Computed values

r²SCAN+rVV10 predicts that 1T-hafnium diselenide [P-3m1] (temp. 600 K) has a median group velocity v_g of the heat carriers in the direction of maximum thermal conductivity of 2.0 km/s and a median phonon scattering time for heat-carrying modes in the direction of best heat conduction of 9.9 ps.
r²SCAN+rVV10 gives InGeS3 [P-31m] (temp. 300 K) a median group velocity v_g of the heat carriers in the direction of maximum thermal conductivity of 2.6 km/s and a median phonon scattering time for heat-carrying modes in the direction of best heat conduction of 16 ps.
r2SCAN predicts that NaHF2 [R-3m] (at 300 K) has a median phonon group velocity (heat-carrying modes) of 2.7 km/s.